According to DFT-r2SCAN, the 119Sn Mössbauer spectrum of Mg3Ni2Sn2 (R-3m) has a Sn isomer shift relative to CaSnO$_{3}$ or SnO$_{2}$ of 1.75 mm/s, a quadrupole splitting (QS) at the Sn site of -2.00 mm/s, an electric field gradient V$_{zz}$ at Sn of 24.2 ×10²¹ V/m² and an asymmetry parameter of the electric field gradient at Sn of 0.00.

At the DFT-r2SCAN level, the 119Sn Mössbauer spectrum of IrSnTe (P2$_{1}$/c, monoclinic) shows a Sn isomer shift relative to CaSnO$_{3}$ or SnO$_{2}$ of 2.02 mm/s, a quadrupole splitting (QS) at the Sn site of 2.58 mm/s, an electric field gradient V$_{zz}$ at Sn of -30.7 ×10²¹ V/m² and an asymmetry parameter of the electric field gradient at Sn of 0.28.

At the DFT-r2SCAN level, the 119Sn Mössbauer spectrum of IrMg$_{3}$Sn$_{3}$ (P6$_{3}$/mmc, hexagonal) shows a Sn isomer shift relative to CaSnO$_{3}$ or SnO$_{2}$ of 2.28 mm/s, a quadrupole splitting (QS) at the Sn site of 0.92 mm/s, an electric field gradient V$_{zz}$ at Sn of -10.2 ×10²¹ V/m² and an asymmetry parameter of the electric field gradient at Sn of 0.78.

According to DFT-r2SCAN, the 119Sn Mössbauer spectrum of EuSn3 (Pm-3m) has a Sn isomer shift relative to CaSnO$_{3}$ or SnO$_{2}$ of 2.52 mm/s, a quadrupole splitting (QS) at the Sn site of -1.24 mm/s and an electric field gradient V$_{zz}$ at Sn of 14.9 ×10²¹ V/m².